monoclinic INiSr2 in No. 11 by PET-OMat-S (machine-learned potential) => unit cell volume 270.5 Å³, number of atoms in the cell 8, volume per atom 33.82 Å³
tetragonal Al2Pt2Y in No. 129 by r2SCAN => unit cell volume 181.8 Å³, number of atoms in the cell 10
tetragonal Cu2InNi2Sn in No. 107 by HSE06 => unit cell volume 177.1 Å³, number of formula units Z 2
Ba2SeTe in P4/mmm by revPBE0 => unit cell volume 164.7 Å³, number of atoms in the cell 4
monoclinic GeN4Si2 in No. 6 by PBEsol => unit cell volume (Z = 2) 155.0 Å³
rhombohedral O6RaSr2Te in No. 160 by r2SCAN => unit cell volume (hexagonal axes) 477.6 Å³, number of atoms in the cell 30
triclinic AlO12Ti7 in No. 1 by r2SCAN => unit cell volume (Z = 1) 200.5 Å³, volume per atom 10.02 Å³
ZrNbMn2 in P4/mmm by PBEsol => unit cell volume (Z = 1) 58.68 Å³